First-principles data

Formula, Symmetry, Functional, Result
thallium nickelate (TlNiO3), Pnma, r2SCAN, unit cell volume (20 atoms) 212.0 Å³
AlIn5NP5, Cm, r2SCAN0, unit cell volume 540.7 Å³; number of atoms in the cell 24; volume per atom 22.53 Å³
PdAl, P213, PBEsol, unit cell volume (Z = 4) 114.1 Å³
Co2IrLa8, C2/m, r2SCAN, unit cell volume 693.4 Å³; number of formula units Z 2; volume per atom 31.52 Å³
MgPb4SSe4, R3m, vdW-DF2, "unit cell volume (hexagonal axes, 30 atoms) 1142 Å³"
B2GaGeHf4, Amm2, PBEsol, unit cell volume 269.9 Å³; number of atoms in the cell 16
platinic sulfate (Pt(SO4)2), P2_1/c, r2SCAN+rVV10, unit cell volume (Z = 4) 572.0 Å³
BeCu2SnSe4, Ama2, r2SCAN, unit cell volume 695.2 Å³; number of formula units Z 4
ordered Cs2AuSb0.5P0.5, Amm2, PET-OMat-S (machine-learned potential), unit cell volume 651.0 Å³; number of atoms in the cell 16
Mg4HgO5, I4/m, mBEEF, unit cell volume 209.4 Å³; number of formula units Z 2; volume per atom 10.47 Å³
HLuO2, P2_1/m, PBEsol, unit cell volume (8 atoms) 81.42 Å³
CuGePO, R3m, HSE06, "unit cell volume (hexagonal axes, 12 atoms) 192.2 Å³"